Simulation summary

| Compound | Symmetry | Case | Theory | Result |
|---|---|---|---|---|
| Ta4Al2CN | P-3m1 | neutral N vacancy defect, 32-atom cell | HSE06 hybrid DFT | density of states within about 0.4 eV of the Fermi level 0.306 states/eV per atom |
| Zn2PN3 | Cmc21 | neutral N vacancy, site 8b at 0.14 0.2 0.4, N-rich | r2SCAN meta-GGA | unrelaxed formation energy 4.06 eV; change of net moment 1 μB |